Simulation summary

Compound	Space group	Method	Result
Sn2Ge7Si3	P3m1	DFT-PBEsol	volume of the unit cell 286.2 Å³; number of atoms in the cell 12
KLaSn2O6	P4/mmm	DFT-r2SCAN	conventional cell volume 133.9 Å³; number of atoms in the cell 10